Calculated properties

crystal  functional  work of separation per unit area [J/m2]  shortest nearest-neighbour distance across the interface [Å]  interfacial dipole [eV]
rhombohedral RbLaO₂(0001)/hexagonal WSe₂(0001) stack  r²SCAN+rVV10  0.232  3.47  -2.21